[r2SCAN meta-GGA] PtSn4-type IrSn4, (001) slab, 2 Sn termination above Ir: Sn surface-atom displacement along the outward normal, referenced to the slab center = -0.13 Å